Calculated properties

CrB-type tantalum monoboride by the Boltzmann equation for a metal (r2SCAN, scaled by Ziman's formula, with PBEsol's spin-orbit correction) => phonon-limited resistivity at 77 K from the Ziman formula (r2SCAN, including any spin-orbit correction) 1.11 μΩ·cm
Sc3PtCu2 (P-3m1), spin-orbit: if heavy by the Boltzmann equation for a metal (r2SCAN, scaled by Ziman's formula, with PBEsol's spin-orbit correction) => phonon-limited resistivity at 77 K from the Ziman formula (r2SCAN, including any spin-orbit correction) 5.48 μΩ·cm